formula & symmetry & theory & phonon-limited resistivity at 300 K along the best direction in r2SCAN [μΩ cm] & ratio of the highest to the lowest resistivity by direction in r2SCAN & phonon-limited resistivity at 77 K by Ziman's formula in r2SCAN [μΩ cm] & rise of the phonon-limited resistivity with temperature at 300 K [% per K] & Drude lifetime of the electrons at 300 K in r2SCAN [fs] & plasma energy in r2SCAN [eV] \\
\hline
SmNi2B2C & I4/mmm & r²SCAN & 17.81 & 1.89 & 2.52 & 0.417 & 10.5 & 4.70 \\